DFT results

DFT-r2SCAN predicts that a (100)-oriented film of BaPt4Si4 (slab thickness of about 13 Å, surface indexed in the ordered cell) has a workfunction of 4.21 eV.

DFT-r2SCAN gives the (1 1 1) face of BaPtP [P2_13] (terminated by a half-occupied layer of Ba over P) a workfunction of 3.21 eV.

r²SCAN+SOC gives the (010) surface of La2RhSn4 [Amm2] (11.5 Å film) a workfunction of 3.68 eV.

DFT-r2SCAN gives the (0 1 0) face of Sr2Bi3 [Pnna] a workfunction of 3.40 eV.